First-principles data

Compound & Symmetry & System & measured & Theory & Remark & Result \\
\hline
Rb2ReO2F4 & Cmc21, orthorhombic & - & - & r2SCAN meta-GGA & - & computed min. direct gap 1.05 eV; computed fundamental gap including spin–orbit effects 1.00 eV \\
WMo3Te2Se6 & P3m1, trigonal & - & - & HSE06 hybrid DFT & - & computed min. direct gap 1.04 eV; computed fundamental gap including spin–orbit effects 0.86 eV; computed minimum direct band gap with spin-orbit coupling 0.86 eV \\
MgS & F-43m & on the r2SCAN structure & - & evGW0 & - & computed min. direct gap 5.77 eV \\
KScMo2O8 & P-3m1, trigonal & - & - & GW (G0W0 from r²SCAN) & - & computed min. direct gap 6.35 eV; VBM quasiparticle weight Z 0.75; QP weight at the CBM 0.79; computed fundamental gap including spin–orbit effects 6.33 eV; computed minimum direct band gap with spin-orbit coupling 6.33 eV \\
GaCrV3Se8 & R3m, rhombohedral & - & - & HSE06 hybrid DFT & - & computed min. direct gap 0.59 eV \\
LiHgOCl & Pmma, orthorhombic & - & - & HSE06 hybrid DFT & - & computed min. direct gap 3.15 eV; computed fundamental gap including spin–orbit effects 3.11 eV; computed minimum direct band gap with spin-orbit coupling 3.11 eV \\
double perovskite Ca2MgWO6 & - & - & - & HSE06 hybrid DFT & - & computed min. direct gap 4.96 eV \\
Cs4Ca3H10 & I4/mmm, tetragonal & - & - & HSE06 hybrid DFT & - & computed min. direct gap 4.10 eV; computed fundamental gap including spin–orbit effects 4.10 eV \\
GdCd4O(BO3)3 & Cm, monoclinic & - & - & HSE06 hybrid DFT & - & computed min. direct gap 3.78 eV \\
La2LuB3N6 & P-1, triclinic & - & - & HSE06 hybrid DFT & - & computed min. direct gap 3.45 eV \\
C2N2 & Pbca & - & - & HSE06 hybrid DFT & - & computed min. direct gap 6.23 eV \\
Na3YNp2S6 & C2/m, monoclinic & - & - & HSE06 hybrid DFT & - & computed min. direct gap 1.77 eV \\
Fr2Na3Cl5 & Immm, orthorhombic & - & - & HSE06 hybrid DFT & - & computed min. direct gap 5.56 eV; computed fundamental gap including spin–orbit effects 5.47 eV; computed minimum direct band gap with spin-orbit coupling 5.47 eV \\
BaHg2F8 & C2 & - & - & HSE06 hybrid DFT & - & computed min. direct gap 2.32 eV; computed fundamental gap including spin–orbit effects 2.20 eV \\
wurtzite ZnO & - & r²SCAN-relaxed geometry & band gap = 3.37 eV (wurtzite, bulk) & HSE06 hybrid DFT & - & computed min. direct gap 2.53 eV \\
Cs2Hf3O6(O2) & P21/m, monoclinic & - & - & r²SCAN0 & - & computed min. direct gap 4.58 eV; mass density 6.50 g/cc; energy relative to the most stable decomposition products 61 meV/atom \\
Tl2CuI3 & Pnnm, orthorhombic & - & - & HSE06 hybrid DFT & - & computed min. direct gap 2.50 eV; computed fundamental gap including spin–orbit effects 2.14 eV; computed minimum direct band gap with spin-orbit coupling 2.14 eV \\
ordered GaTe0.25Se0.75 & P63mc, hexagonal & - & - & HSE06 hybrid DFT & - & computed min. direct gap 1.44 eV; computed fundamental gap including spin–orbit effects 1.19 eV; computed minimum direct band gap with spin-orbit coupling 1.19 eV \\
bixbyite-type Al2O3 & - & - & Al2O3 (hR10, R-3c): band gap = 8.7 eV (ceramic, >99% purity); Al2O3 (α, R-3c): band gap = 8.8 eV (direct) & HSE06 hybrid DFT & - & computed min. direct gap 7.35 eV; computed fundamental gap including spin–orbit effects 7.32 eV \\
LuZnGaO4 & P4122, tetragonal & - & - & HSE06 hybrid DFT & - & computed min. direct gap 4.35 eV; mass density 7.49 g/cc; energy relative to the most stable decomposition products 102 meV/atom \\
AgCdAlTe3 & I-42d, tetragonal & - & - & HSE06 hybrid DFT & - & computed min. direct gap 1.73 eV \\
Li2Ti3Pt2AuAl3 & Imm2 & - & - & HSE06 hybrid DFT & - & computed min. direct gap 1.40 eV; computed fundamental gap including spin–orbit effects 1.37 eV; mass density 8.12 g/cc; energy relative to the most stable decomposition products 23 meV/atom \\
Er2MgTe4 & Fd-3m, cubic & - & - & HSE06 hybrid DFT & 4f levels left out & computed min. direct gap 1.29 eV; computed fundamental gap including spin–orbit effects 0.99 eV \\
Ti4O7 & C2/m, monoclinic & - & - & r²SCAN+U & - & computed min. direct gap 1.48 eV \\